r2SCAN run on BaAgInSn2 (space group I-4m2), 119Sn Mössbauer spectrum finished: isomer shift against CaSnO3 or SnO2 (Sn) = 1.98 mm/s, quadrupole splitting (Sn) = 1.04 mm/s, field gradient Vzz (Sn) = -12.2 ×10²¹ V/m², field gradient's asymmetry (Sn) = 0.42